Simulation summary

- BiPdO3 (No. 11): r²SCAN calculated smallest direct band-gap energy Eg,dir 0.66 eV, calculated SOC-corrected band gap 0.62 eV
- Sr2SiSe2S2 (No. 11), at a temperature of 300 K: r²SCAN+rVV10 frequency at which the normalised accumulated lattice thermal conductivity reaches 50% 34 cm^-1, frequency at which the normalised accumulated lattice thermal conductivity reaches 90% 170 cm^-1
- Y2MoO3(SeO3)3 (No. 2), Y-on-Mo antisite, optimal growth conditions for forming the defect: r²SCAN with HSE06 band edges (remark: further charges may be stable) formation energy at the VBM for charge state +3 2.77 eV, formation energy at the VBM for charge state +2 2.27 eV, formation energy at the VBM for charge state +1 4.35 eV, formation energy at the VBM for charge state 0 5.81 eV, formation energy at the VBM for charge state -1 7.11 eV, formation energy at the VBM for charge state -3 12.81 eV
- ZrMnNi4 (No. 216): r²SCAN 4d orbital population per Zr atom (occupied states) 3.3, EF-referenced center of mass of the occupied Zr 4d partial DOS -2.87 eV, 3d orbital population per Mn atom (occupied states) 5.5, EF-referenced center of mass of the occupied Mn 3d partial DOS -3.26 eV, 3d orbital population per Ni atom (occupied states) 8.8, EF-referenced center of mass of the occupied Ni 3d partial DOS -2.23 eV